Simulation summary

According to r²SCAN, SrCa3Si2O8 in P-3m1 has a volume of the conventional unit cell of 203.4 Å³ and a number of atoms in the cell of 14. At the r²SCAN level, tetragonal FeIrNbPt in I-4m2, no. 119 shows a volume of the conventional unit cell (8 atoms) of 118.2 Å³ and a volume per atom of 14.77 Å³.